DFT results

HSE gives cubic PtAg in Pm3̄m a cell volume of 32.67 Å³, a number of atoms in the cell of 2 and a volume per atom of 16.34 Å³. r2SCAN+rVV10 predicts that orthorhombic germanium(II) fluoride (GeF₂) in P2₁2₁2₁ has a cell volume of 183.0 Å³ and a number of atoms in the cell of 12. rSCAN predicts that trigonal HfPdTe₄ in P3̄m1 has a cell volume of 177.8 Å³ and a number of formula units Z of 1. SevenNet-0 (machine-learned potential) predicts that orthorhombic NaMnFeAs₂ in Cmme has a cell volume of 363.6 Å³ and a number of atoms in the cell of 20. PBE+D3(BJ) gives monoclinic Cd₃SSeTe in Cc a cell volume (Z = 4) of 711.3 Å³. PBE+D2 gives cubic aluminium nitride (AlN) in F4̄3m a cell volume of 84.24 Å³ and a number of atoms in the cell of 8. GGA-PBEsol predicts that Tl3VSe4 in I-43m has a cell volume of 449.2 Å³ and a number of formula units Z of 2. GGA-PBEsol gives orthorhombic TiNbSi₄ in F222 a cell volume (Z = 4) of 338.2 Å³ and a volume per atom of 14.09 Å³. r2SCAN+rVV10 gives trigonal MoO₂F in P3₁21 a cell volume of 170.3 Å³ and a number of atoms in the cell of 12. HSE gives monoclinic silver diphosphide (AgP₂) in P2₁/c a cell volume of 228.4 Å³ and a number of atoms in the cell of 12. r2SCAN+D4 gives orthorhombic dilithium metasilicate (Li₂SiO₃) in Cmc2₁ a cell volume (Z = 4) of 231.6 Å³ and a volume per atom of 9.650 Å³. r²SCAN gives rhombohedral Mg₇Se₅Te₂ in R3m a cell volume (hexagonal axes, Z = 3) of 1184 Å³ and a volume per atom of 28.20 Å³.